Computed values

At the r2SCAN, against HSE06's band edges level, aluminum at an interstitial site in orthorhombic scandium molybdate shows a depth of the defect's deepest level from the nearer band edge of 2.13 eV.
According to r2SCAN+rVV10, against HSE06's band edges, gallium-site zinc in monoclinic Ga3AsTe2Se (Cm, monoclinic) has a depth of the defect's deepest level from the nearer band edge of 0.36 eV and a dopant acceptor ionization energy E_A − E_V of 0.36 eV.
At the a hydrogen-like model (on r2SCAN's band mass) level, interstitial Be in Mg5ZnN4 (Pmmn) (remark: a hydrogen-like estimate) shows a depth of the defect's deepest level from the nearer band edge of 0.06 eV.